phonons alone in PBEsol, with the spins held in order, at 300 K run on C15 LuFe2 (space group Fd-3m) finished: phonon-limited mean free path of electrons at 300 K = 5.7 nm, phonon-limited resistivity at 300 K = 21.35 μΩ cm